Computed values

Compound; Space group; Functional; Result
AgPd8As2; C2/m, monoclinic; DFT (r2SCAN); "plasma frequency ω_p 3.88 eV; √⟨v_F²⟩ 4.73 ×10⁵ m/s; ρ_0 × λ 16.7 ×10⁻¹⁶ Ω m²; lowest plasma frequency ω_p 3.72 eV; maximum plasma frequency 4.16 eV; figure of merit ρλ along the optimal transport axis 14.8 ×10⁻¹⁶ Ω m²"
Hf6SnBi; Pm-3; DFT (r2SCAN); "plasma frequency ω_p 3.91 eV; √⟨v_F²⟩ 3.24 ×10⁵ m/s; ρ_0 × λ 11.2 ×10⁻¹⁶ Ω m²"
Al2Ga8Ag; P4/mmm, tetragonal; DFT (r2SCAN); "plasma frequency ω_p 8.90 eV; √⟨v_F²⟩ 12.6 ×10⁵ m/s; ρ_0 × λ 8.28 ×10⁻¹⁶ Ω m²; lowest plasma frequency ω_p 7.03 eV; maximum plasma frequency 9.71 eV; figure of merit ρλ along the optimal transport axis 7.16 ×10⁻¹⁶ Ω m²"
CoFe14Cr; Cmmm, orthorhombic; DFT (r2SCAN); "plasma frequency ω_p 4.54 eV; √⟨v_F²⟩ 4.28 ×10⁵ m/s; ρ_0 × λ 12.2 ×10⁻¹⁶ Ω m²; lowest plasma frequency ω_p 4.45 eV; maximum plasma frequency 4.61 eV; figure of merit ρλ along the optimal transport axis 11.5 ×10⁻¹⁶ Ω m²"
Ga3Cu2Ba; P6/mmm, hexagonal; DFT (r2SCAN); "plasma frequency ω_p 5.66 eV; √⟨v_F²⟩ 8.36 ×10⁵ m/s; ρ_0 × λ 13.4 ×10⁻¹⁶ Ω m²; lowest plasma frequency ω_p 5.56 eV; maximum plasma frequency 5.86 eV; figure of merit ρλ along the optimal transport axis 12.8 ×10⁻¹⁶ Ω m²"
Pt2Zn13; P-1; DFT (r2SCAN); "plasma frequency ω_p 5.48 eV; √⟨v_F²⟩ 8.73 ×10⁵ m/s; ρ_0 × λ 15.4 ×10⁻¹⁶ Ω m²; lowest plasma frequency ω_p 5.01 eV; maximum plasma frequency 5.94 eV; figure of merit ρλ along the optimal transport axis 13.6 ×10⁻¹⁶ Ω m²"
MgZr2TiC; P4/mmm; DFT (r2SCAN); "plasma frequency ω_p 1.62 eV; √⟨v_F²⟩ 2.51 ×10⁵ m/s; ρ_0 × λ 52.2 ×10⁻¹⁶ Ω m²; lowest plasma frequency ω_p 1.35 eV; maximum plasma frequency 1.74 eV; figure of merit ρλ along the optimal transport axis 49.2 ×10⁻¹⁶ Ω m²"
Cr2La2Ge2N; C2/m, monoclinic; DFT (r2SCAN); "plasma frequency ω_p 1.61 eV; √⟨v_F²⟩ 2.81 ×10⁵ m/s; ρ_0 × λ 55.3 ×10⁻¹⁶ Ω m²; lowest plasma frequency ω_p 0.79 eV; maximum plasma frequency 2.51 eV; figure of merit ρλ along the optimal transport axis 23.1 ×10⁻¹⁶ Ω m²"
Cu2GeTeSe2; Imm2; DFT (r2SCAN); "plasma frequency ω_p 0.45 eV; √⟨v_F²⟩ 2.80 ×10⁵ m/s; ρ_0 × λ 710 ×10⁻¹⁶ Ω m²; lowest plasma frequency ω_p 0.32 eV; maximum plasma frequency 0.60 eV; figure of merit ρλ along the optimal transport axis 438 ×10⁻¹⁶ Ω m²"
Ti4CNS2; P-3m1, trigonal; DFT (r2SCAN); "plasma frequency ω_p 3.72 eV; √⟨v_F²⟩ 3.94 ×10⁵ m/s; ρ_0 × λ 14.9 ×10⁻¹⁶ Ω m²; lowest plasma frequency ω_p 3.26 eV; maximum plasma frequency 3.93 eV; figure of merit ρλ along the optimal transport axis 13.3 ×10⁻¹⁶ Ω m²"
AlPd6Te; P4/mmm, tetragonal; DFT (r2SCAN); "plasma frequency ω_p 3.15 eV; √⟨v_F²⟩ 3.63 ×10⁵ m/s; ρ_0 × λ 19.4 ×10⁻¹⁶ Ω m²; lowest plasma frequency ω_p 2.16 eV; maximum plasma frequency 3.55 eV; figure of merit ρλ along the optimal transport axis 15.1 ×10⁻¹⁶ Ω m²"
Pt3LaAs; I4mm, tetragonal; DFT (r2SCAN); "plasma frequency ω_p 3.68 eV; √⟨v_F²⟩ 4.63 ×10⁵ m/s; ρ_0 × λ 17.6 ×10⁻¹⁶ Ω m²; lowest plasma frequency ω_p 3.58 eV; maximum plasma frequency 3.86 eV; figure of merit ρλ along the optimal transport axis 17.4 ×10⁻¹⁶ Ω m²"
Ca3Ag4Al4; I-43m; DFT (r2SCAN); "plasma frequency ω_p 2.93 eV; √⟨v_F²⟩ 3.42 ×10⁵ m/s; ρ_0 × λ 21.1 ×10⁻¹⁶ Ω m²"
NaLi3Ge2; Pnma; DFT (r2SCAN); "plasma frequency ω_p 3.54 eV; √⟨v_F²⟩ 7.31 ×10⁵ m/s; ρ_0 × λ 29.5 ×10⁻¹⁶ Ω m²; lowest plasma frequency ω_p 1.29 eV; maximum plasma frequency 4.29 eV; figure of merit ρλ along the optimal transport axis 19.7 ×10⁻¹⁶ Ω m²"
NbTe4; P4/mcc, tetragonal; r2SCAN+rVV10; "plasma frequency ω_p 2.36 eV; √⟨v_F²⟩ 4.66 ×10⁵ m/s; ρ_0 × λ 42.5 ×10⁻¹⁶ Ω m²; lowest plasma frequency ω_p 1.90 eV; maximum plasma frequency 3.08 eV; figure of merit ρλ along the optimal transport axis 22.4 ×10⁻¹⁶ Ω m²"
NiSnTe; Pmn21; DFT (r2SCAN); "plasma frequency ω_p 3.21 eV; √⟨v_F²⟩ 4.81 ×10⁵ m/s; ρ_0 × λ 24.4 ×10⁻¹⁶ Ω m²; lowest plasma frequency ω_p 2.88 eV; maximum plasma frequency 3.74 eV; figure of merit ρλ along the optimal transport axis 20.1 ×10⁻¹⁶ Ω m²"
InHfS2; P3m1; r2SCAN+rVV10; "plasma frequency ω_p 4.29 eV; √⟨v_F²⟩ 6.28 ×10⁵ m/s; ρ_0 × λ 18.2 ×10⁻¹⁶ Ω m²; lowest plasma frequency ω_p 1.74 eV; maximum plasma frequency 5.11 eV; figure of merit ρλ along the optimal transport axis 13.0 ×10⁻¹⁶ Ω m²"
Zn2Y5Te2; Cmce, orthorhombic; r2SCAN+rVV10; "plasma frequency ω_p 1.37 eV; √⟨v_F²⟩ 1.76 ×10⁵ m/s; ρ_0 × λ 51.2 ×10⁻¹⁶ Ω m²; lowest plasma frequency ω_p 1.32 eV; maximum plasma frequency 1.43 eV; figure of merit ρλ along the optimal transport axis 48.1 ×10⁻¹⁶ Ω m²"
Cu14Tl5Se10; C2/m, monoclinic; DFT (r2SCAN); "plasma frequency ω_p 1.16 eV; √⟨v_F²⟩ 1.88 ×10⁵ m/s; ρ_0 × λ 74.3 ×10⁻¹⁶ Ω m²; lowest plasma frequency ω_p 0.54 eV; maximum plasma frequency 1.73 eV; figure of merit ρλ along the optimal transport axis 36.5 ×10⁻¹⁶ Ω m²"
YSc2Au; Immm; DFT (r2SCAN); "plasma frequency ω_p 3.47 eV; √⟨v_F²⟩ 3.71 ×10⁵ m/s; ρ_0 × λ 16.5 ×10⁻¹⁶ Ω m²; lowest plasma frequency ω_p 2.93 eV; maximum plasma frequency 4.12 eV; figure of merit ρλ along the optimal transport axis 13.9 ×10⁻¹⁶ Ω m²"
PdCu2GeSe4; I-42m, tetragonal; DFT (r2SCAN); "plasma frequency ω_p 2.63 eV; √⟨v_F²⟩ 3.12 ×10⁵ m/s; ρ_0 × λ 24.7 ×10⁻¹⁶ Ω m²; lowest plasma frequency ω_p 2.41 eV; maximum plasma frequency 2.73 eV; figure of merit ρλ along the optimal transport axis 23.7 ×10⁻¹⁶ Ω m²"
AlCrSnO6; P42nm; r2SCAN+U; "plasma frequency ω_p 0.44 eV; √⟨v_F²⟩ 1.14 ×10⁵ m/s; ρ_0 × λ 312 ×10⁻¹⁶ Ω m²; lowest plasma frequency ω_p 0.43 eV; maximum plasma frequency 0.44 eV; figure of merit ρλ along the optimal transport axis 290 ×10⁻¹⁶ Ω m²"
PtMoZrHf; F-43m, cubic; DFT (r2SCAN); "plasma frequency ω_p 3.40 eV; √⟨v_F²⟩ 4.72 ×10⁵ m/s; ρ_0 × λ 21.1 ×10⁻¹⁶ Ω m²"
AuAg14Te; Amm2, orthorhombic; DFT (r2SCAN); "plasma frequency ω_p 4.68 eV; √⟨v_F²⟩ 7.50 ×10⁵ m/s; ρ_0 × λ 18.5 ×10⁻¹⁶ Ω m²; lowest plasma frequency ω_p 4.18 eV; maximum plasma frequency 5.05 eV; figure of merit ρλ along the optimal transport axis 16.9 ×10⁻¹⁶ Ω m²"
W2SiP; P4mm, tetragonal; DFT (r2SCAN); "plasma frequency ω_p 5.09 eV; √⟨v_F²⟩ 7.14 ×10⁵ m/s; ρ_0 × λ 13.9 ×10⁻¹⁶ Ω m²; lowest plasma frequency ω_p 4.99 eV; maximum plasma frequency 5.30 eV; figure of merit ρλ along the optimal transport axis 13.5 ×10⁻¹⁶ Ω m²"
rhombohedral Fe17Sm2N3; -; DFT (r2SCAN); "plasma frequency ω_p 1.93 eV; √⟨v_F²⟩ 2.13 ×10⁵ m/s; ρ_0 × λ 32.3 ×10⁻¹⁶ Ω m²; lowest plasma frequency ω_p 1.80 eV; maximum plasma frequency 2.16 eV; figure of merit ρλ along the optimal transport axis 27.9 ×10⁻¹⁶ Ω m²"
NiMn2Te4; C2/m; DFT (r2SCAN); "plasma frequency ω_p 3.18 eV; √⟨v_F²⟩ 5.25 ×10⁵ m/s; ρ_0 × λ 27.8 ×10⁻¹⁶ Ω m²; lowest plasma frequency ω_p 2.88 eV; maximum plasma frequency 3.50 eV; figure of merit ρλ along the optimal transport axis 24.0 ×10⁻¹⁶ Ω m²"
Ga2Mg8Ge; C2/m, monoclinic; DFT (r2SCAN); "plasma frequency ω_p 4.45 eV; √⟨v_F²⟩ 7.61 ×10⁵ m/s; ρ_0 × λ 20.1 ×10⁻¹⁶ Ω m²; lowest plasma frequency ω_p 4.19 eV; maximum plasma frequency 4.83 eV; figure of merit ρλ along the optimal transport axis 17.7 ×10⁻¹⁶ Ω m²"
HfAg2RbBr8; P-1, triclinic; r2SCAN+rVV10; "plasma frequency ω_p 1.18 eV; √⟨v_F²⟩ 2.98 ×10⁵ m/s; ρ_0 × λ 106 ×10⁻¹⁶ Ω m²; lowest plasma frequency ω_p 0.10 eV; maximum plasma frequency 2.02 eV; figure of merit ρλ along the optimal transport axis 36.4 ×10⁻¹⁶ Ω m²"
AlGa2Ti2; P4/m, tetragonal; DFT (r2SCAN); "plasma frequency ω_p 3.56 eV; √⟨v_F²⟩ 3.67 ×10⁵ m/s; ρ_0 × λ 15.3 ×10⁻¹⁶ Ω m²; lowest plasma frequency ω_p 2.99 eV; maximum plasma frequency 3.82 eV; figure of merit ρλ along the optimal transport axis 14.4 ×10⁻¹⁶ Ω m²"
Zr4MnCu3; P4/mmm; DFT (r2SCAN); "plasma frequency ω_p 4.02 eV; √⟨v_F²⟩ 4.29 ×10⁵ m/s; ρ_0 × λ 14.2 ×10⁻¹⁶ Ω m²; lowest plasma frequency ω_p 3.08 eV; maximum plasma frequency 4.41 eV; figure of merit ρλ along the optimal transport axis 11.6 ×10⁻¹⁶ Ω m²"
PdGe2; Fm-3m, cubic; DFT (r2SCAN); "plasma frequency ω_p 6.90 eV; √⟨v_F²⟩ 9.92 ×10⁵ m/s; ρ_0 × λ 10.5 ×10⁻¹⁶ Ω m²"